{"compound": "orthorhombic LiSrBiMoO6", "space_group": "Pna21, #33", "method": "r2SCAN", "magnetic moment [μB/formula unit]": 0.00}
{"compound": "tetragonal TlPN2", "space_group": "I-42d, #122", "method": "r2SCAN+rVV10", "magnetic moment [μB/formula unit]": 0.00}
{"compound": "triclinic PdGe7V16O48", "space_group": "P-1, #2", "method": "r2SCAN+U", "magnetic moment [μB/formula unit]": 0.00}
{"compound": "tetragonal Ag15InGaP15N32", "space_group": "I-4, #82", "method": "r2SCANh", "magnetic moment [μB/formula unit]": 0.00}
{"compound": "tetragonal In3AlS6", "space_group": "I41/amd, #141", "method": "r2SCAN+rVV10", "magnetic moment [μB/formula unit]": 0.00}
{"compound": "cubic Mn2CoSn", "space_group": "F-43m, #216", "method": "WC", "remark": "doubtful: the run may have ended in a false, metastable or unconverged electronic or spin state; other calculations of this phase find no net moment", "magnetic moment [μB/formula unit]": 7.60}
{"compound": "PrNiGe", "space_group": "P4/nmm", "method": "PBEsol", "remark": "4f moments left out", "magnetic moment [μB/formula unit]": 0.00}
{"compound": "cubic CrZn", "space_group": "Pm-3m, #221", "method": "PBEsol", "magnetic moment [μB/formula unit]": 0.00}